Calculated properties

Within r²SCAN, MnYGe2 (Cmmm, no. 65) is found to have a computed band-gap energy of 0.00 eV.
Within r2SCAN with HSE06 band edges, Pm at the K position (PmK) in alpha-KHF2 (growth conditions giving the lowest defect formation energy) is found to have a formation energy at the VBM for charge state +2 of -7.93 eV, a formation energy at the VBM for charge state +1 of 0.09 eV, a formation energy at the VBM for charge state 0 of 6.65 eV and a formation energy at the VBM for charge state -1 of 16.00 eV.
Within HSE06+BSE, TaLi3SSe3 (R3m, no. 160) is found to have an E_B of the lowest-lying direct exciton of 1.651 eV and a lowest optically allowed excitonic transition energy of 2.621 eV.
Within HSE06, C4H10Cl2CuN2O4 (C2/c, no. 15) is found to have a computed band-gap energy of 3.78 eV.
CrPS4 (C2/m, no. 12) was studied in r2SCAN+rVV10, where its C44 equals 7.7 GPa, its C55 equals 13.4 GPa, its C66 equals 53.2 GPa, its C15 equals 2.1 GPa, its C25 equals 4.5 GPa and its C35 equals -2.2 GPa.
Within r2SCAN with hybrid band edges, GaN with an a-Be0.6Si0.4O1.4 overlayer (remark: a learned potential made the glass; this method failed a lab check: barrier for electrons) is found to have a conduction-band offset (Be0.6Si0.4O1.4 minus GaN) of 3.76 eV.
Within HSE06, MoFeSr3O7 (I4mm, no. 107) is found to have a magnitude of the largest Fe magnetic moment within atomic spheres of 3.91 μ_B, a magnitude of the largest Mo magnetic moment within atomic spheres of 0.41 μ_B and a magnitude of the largest O magnetic moment within atomic spheres of 0.16 μ_B.
K2Hg3Si2S8 (C2) was studied in r2SCAN+rVV10 shifted to the HSE06 gap, where its long-wavelength index of refraction equals 2.26, its ion-clamped dielectric constant equals 5.12, its index of refraction n for 589 nm light equals 2.38, its Δn (long-wavelength limit) equals 0.263, its birefringence value (Δn) at λ = 589 nm equals 0.297 and its direct optical absorption onset E_onset at 1 μm⁻¹ equals 3.34 eV.
Within r²SCAN, PtGe2 (Pnnm) is found to have a Debye temperature Θ_D from the average sound velocity of 304.1 K.
A dilute Bi dopant in θ-Al2Cu (I4/mcm, no. 140) was studied in r²SCAN (remark: it replaces Al; with a chemical potential of 0.0 eV for the replaced atom), where its solution enthalpy referenced to the pure solute element equals 1.63 eV.
Within r2SCAN+rVV10, Rb3H2I (P-3m1, no. 164) is found to have a CBM effective mass of 0.53 m_e.
Within PBEsol+DMFT at 600 K, NbCa6O8 (Fm-3m, no. 225) is found to have a magnetic-ion contribution to the states at the poorer edge of the DMFT gap (0 if there is no gap or a wide band sets it) of 75 %.
Within DD-RSH-CAM, interstitial O in YBS3O12 (C2/c) is found to have a charge-state transition level (+2/+1) referenced to the VBM of 0.53 eV, a charge-state transition level (+2/+1) under the CBM of 10.07 eV, a charge-state transition level (+1/0) referenced to the VBM of 3.23 eV, a charge-state transition level (+1/0) under the CBM of 7.36 eV, a charge-state transition level (0/−1) referenced to the VBM of 5.85 eV and a charge-state transition level (0/−1) under the CBM of 4.75 eV.
Al2YGe2 (P-3m1, no. 164) was studied in r²SCAN, where its real relative permittivity (n² − k²) at 633 nm equals 7.9 and its imaginary part of the relative permittivity at 633 nm equals 14.
Ir2Ni (I4/mmm) was studied in LDA, where its density of states within about 0.2 eV of the Fermi energy equals 1.293 states/eV per atom and its Fermi velocity averaged over the Fermi surface equals 4.033 10⁵ m/s.
Within r²SCAN, Ta6MnRu (I4/mmm) is found to have an absolute value of the nuclear quadrupole coupling constant of ruthenium of 44.6 MHz and a highest ν_NQR(Ru) of 13.4 MHz.